Computed values

monoclinic Na<sub>3</sub>TmSc<sub>2</sub>Se<sub>6</sub> (C2/m, monoclinic); r2SCAN; VB1–VB2 splitting 0.00 eV
Rb2KHgF5 (Immm); r2SCAN; VB1–VB2 splitting 0.32 eV
rhombohedral HgSnF<sub>6</sub> (R-3, rhombohedral); r2SCAN; VB1–VB2 splitting 0.00 eV
triclinic BiZrCl<sub>2</sub> (P-1, triclinic); r2SCAN+rVV10; VB1–VB2 splitting 0.64 eV
monoclinic SmBiO<sub>4</sub> (C2/c, monoclinic); r2SCAN; VB1–VB2 splitting 0.10 eV
triclinic C<sub>14</sub>H<sub>14</sub>O<sub>2</sub> (P-1, triclinic); r2SCAN+rVV10; VB1–VB2 splitting 0.13 eV
monoclinic Cs(H<sub>3</sub>PO<sub>4</sub>)(H<sub>2</sub>PO<sub>4</sub>) (P2<sub>1</sub>/c, monoclinic); r2SCAN; VB1–VB2 splitting 0.00 eV
ZrRuTe (F-43m); r2SCAN; VB1–VB2 splitting 0.00 eV
YAG (Y3Al5O12) (Ia-3d); r2SCAN; VB1–VB2 splitting 0.00 eV
orthorhombic BaYAuS<sub>3</sub> (Cmcm, orthorhombic); r2SCAN; VB1–VB2 splitting 0.04 eV
tetragonal ordered Mg<sub>0.25</sub>Hg<sub>0.5</sub>Cd<sub>0.25</sub>S (I-42m, tetragonal); r2SCAN+rVV10; VB1–VB2 splitting 0.00 eV
trigonal FrK<sub>2</sub>Br<sub>3</sub> (P-3m1, trigonal); r2SCAN+rVV10; VB1–VB2 splitting 0.00 eV
Cs2ThU3O12 (R-3m); r2SCAN; VB1–VB2 splitting 0.00 eV
orthorhombic AcCuZr<sub>2</sub>N<sub>4</sub> (Cmcm, orthorhombic); r2SCAN; VB1–VB2 splitting 0.02 eV
monoclinic Ca<sub>2</sub>MgSb<sub>2</sub> (P2<sub>1</sub>/c, monoclinic); r2SCAN+rVV10; VB1–VB2 splitting 0.13 eV
rhombohedral Rb<sub>4</sub>MgCl<sub>6</sub> (R-3c, rhombohedral); r2SCAN+rVV10; VB1–VB2 splitting 0.00 eV